[rVV10] β-Ti3Au (space group Pm-3n): cell volume V = 135.3 Å³, number of formula units Z = 2
[PET-MAD-S 1.6 (machine-learned potential)] Rb2PdSSe (space group Cmc2_1, orthorhombic): cell volume V = 576.1 Å³, number of formula units Z = 4
[MACE-MPA-0+D3(BJ) (machine-learned potential)] Ca2InSbO6 (space group P4/mmm, tetragonal): cell volume V (10 atoms) = 134.5 Å³
[r2SCAN meta-GGA] Sn3STe2 (space group Cm, monoclinic): cell volume V (Z = 2) = 366.0 Å³
[MACE-MPA-0 (machine-learned potential)] Ag5Si (space group P-62m, hexagonal): cell volume V = 104.6 Å³, number of formula units Z = 1
[mBEEF] AgCu2Al (space group P-6m2, hexagonal): cell volume V = 55.14 Å³, number of atoms in the cell = 4
[PET-OMat-S (machine-learned potential)] YScAlN3 (space group Cm, monoclinic): cell volume V (Z = 4) = 283.9 Å³, volume per atom = 11.83 Å³
[r2SCAN meta-GGA] MgWO4 (space group C2, monoclinic): cell volume V = 305.3 Å³, number of atoms in the cell = 24
[vdW-DF3-opt2] UB4 (space group P4/mbm, tetragonal): cell volume V = 193.0 Å³, number of formula units Z = 4, volume per atom = 9.650 Å³
[optB88-vdW] LuCoC2 (space group Amm2, orthorhombic): cell volume V (Z = 2) = 91.44 Å³, volume per atom = 11.43 Å³
[GGA-PBEsol] Tl2InGaSe4 (space group I-42m): cell volume V = 420.2 Å³, number of atoms in the cell = 16
[PBEsol+D3(BJ)] InAl3As4 (space group Pmm2, orthorhombic): cell volume V (8 atoms) = 189.6 Å³
[r2SCAN meta-GGA] LiTaO2 (space group P63/mmc): cell volume V = 75.84 Å³, number of formula units Z = 2
[EAM (force field)] Fe2Co7Pd3 (space group Cm, monoclinic): cell volume V (Z = 2) = 294.1 Å³
[r2SCAN meta-GGA] LiSrAlSb2 (space group P3m1, trigonal): cell volume V (Z = 1) = 140.7 Å³
[DFT-LDA] YbCo2Ga2 (space group I4/mmm, tetragonal): cell volume V = 149.8 Å³, number of formula units Z = 2
[GFN1-xTB (tight binding)] PbGe9 (space group Cm, monoclinic): cell volume V = 514.9 Å³, number of atoms in the cell = 20
[HSE06 hybrid DFT] RaAlInTe4 (space group I222): cell volume V = 540.8 Å³, number of formula units Z = 2
[r2SCAN meta-GGA] Cs3MnO3 (space group P-1, triclinic): cell volume V = 329.7 Å³, number of formula units Z = 2, volume per atom = 23.55 Å³
[HSE06 hybrid DFT] Zr3SnN (space group Cmcm, orthorhombic): cell volume V = 363.0 Å³, number of atoms in the cell = 20
[r2SCAN+rVV10] Ba3MgTe2S3 (space group P63/mcm): cell volume V (Z = 2) = 537.5 Å³, volume per atom = 29.86 Å³
[r2SCAN meta-GGA] SnGeTe2 (space group Pm, monoclinic): cell volume V = 124.2 Å³, number of formula units Z = 1
[DFT-LDA] HgCd3S2Te2 (space group P3m1, trigonal): cell volume V = 231.2 Å³, number of formula units Z = 1
[PBE+D3(BJ)] HfZrCl8 (space group P2, monoclinic): cell volume V = 272.6 Å³, number of atoms in the cell = 10